1. Nb₂CoIrNi₈ in P4̄m2, 1 + 1 superlattice: DFT-PBEsol average DOS within approximately ±0.4 eV of the Fermi level 1.091 states/eV per atom, spin polarization near the Fermi level -27.25 %, maximum site-projected spin moment 1.444 μB
2. Ta₄NbWP₆ in Imm2, neutral niobium-on-tantalum antisite (site 2 of 4), 36-atom cell: DFT-HSE06 average DOS within approximately ±0.4 eV of the Fermi level 0.187 states/eV per atom
3. Fe₂Ni₅Pd₅ in Pmmm, Pmmm order with 33% unlike pairs: BEEF-vdW average DOS within approximately ±0.4 eV of the Fermi level 1.019 states/eV per atom, spin polarization near the Fermi level -55.76 %, maximum site-projected spin moment 3.240 μB
4. ScSnGe2 in Cmcm: DFT-r2SCAN average DOS within approximately ±0.4 eV of the Fermi level 0.467 states/eV per atom
5. CaHf₄S₈ in R3̄m: DFT-r2SCAN average DOS within approximately ±0.4 eV of the Fermi level 0.316 states/eV per atom
6. thiospinel CuRh₂S₄: SCAN+rVV10 (remark: doubtful: the average over energy may be far from the value at the Fermi level itself, and can even change the other way) average DOS within approximately ±0.4 eV of the Fermi level 0.481 states/eV per atom
7. CeAs₅ in P2₁/m, at 3 GPa: PBEsol+SOC average DOS within approximately ±0.4 eV of the Fermi level 1.394 states/eV per atom, maximum site-projected spin moment 0.218 μB, maximum magnitude of the site-projected orbital moment 0.197 μB
8. Ag4Zn in C2/m, Mg substituting for Zn, 1 in 7: DFT-PBEsol average DOS within approximately ±0.4 eV of the Fermi level 0.265 states/eV per atom
9. Sc₂ZrIn in P4/mmm: MS-B86bl average DOS within approximately ±0.4 eV of the Fermi level 0.924 states/eV per atom
10. In₇Te in Fm3̄m, neutral nitrogen in an interstitial position, 32-atom cell: DFT-r2SCAN average DOS within approximately ±0.4 eV of the Fermi level 0.434 states/eV per atom
11. Y₂FeIrGa₄ in Amm2, neutral iron-on-gallium antisite (next to 1 Fe, 1 Ga and 2 Ir), 32-atom cell: DFT-r2SCAN (remark: not the ground state) average DOS within approximately ±0.4 eV of the Fermi level 0.522 states/eV per atom, spin polarization near the Fermi level -14.44 %, net spin magnetic moment per cell 13.59 μB, maximum site-projected spin moment 3.106 μB
12. LaIrSi in P213, at 2 GPa: DFT-r2SCAN average DOS within approximately ±0.4 eV of the Fermi level 0.351 states/eV per atom
13. Ca₂BiI in P4/mmm, P2/m order with 67% unlike pairs: DFT-r2SCAN average DOS within approximately ±0.4 eV of the Fermi level 0.083 states/eV per atom, energy relative to the ordered R3̄m structure 62.13 meV atom⁻¹
14. SrIrCoO₆ in P312: DFT-PBEsol average DOS within approximately ±0.4 eV of the Fermi level 0.711 states/eV per atom
15. TaNb₅In₂ in I4/mmm: DFT-HSE06 average DOS within approximately ±0.4 eV of the Fermi level 0.450 states/eV per atom, enthalpy of mixing ΔH_mix from the P4/mmm end members Ta₃In and Nb₃In -3.556 meV atom⁻¹
16. Zr₄IrGa in P4/mcc: r2SCAN+SOC average DOS within approximately ±0.4 eV of the Fermi level 1.105 states/eV per atom